According to DFT-HSE06, orthorhombic La₂SnTe₅ (Pbam, No. 55) has a computed band gap with spin-orbit coupling of 0.00 eV.

According to DFT-r2SCAN, CsCl-type CeHg (Pm3̄m, No. 221) has a computed band gap with spin-orbit coupling of 0.00 eV.

According to DFT-r2SCAN, orthorhombic YSn₂ (Cmmm, No. 65) has a computed band gap with spin-orbit coupling of 0.00 eV.

At the DFT-r2SCAN level, orthorhombic YAg₂Sb₂ (Cmcm, No. 63) shows a computed band gap with spin-orbit coupling of 0.00 eV.

At the DFT-HSE06 level, a random substitutional alloy of SnSe₀.₃₇₅S₀.₆₂₅ (Pnma, No. 62) shows a computed band gap with spin-orbit coupling of 1.12 eV, a computed least direct gap of 1.41 eV and a computed gap bowing of -0.05 eV.

At the DFT-HSE06 level, rhombohedral PdZr₇W₁₆O₆₄ (R3, No. 146) shows a computed band gap with spin-orbit coupling of 3.44 eV.

According to DFT-r2SCAN, L21 Pd₂MnSn has a computed band gap with spin-orbit coupling of 0.00 eV.

At the r2SCAN+rVV10 level, monoclinic V₂WTe₆ (C2/m, No. 12) shows a computed band gap with spin-orbit coupling of 0.00 eV.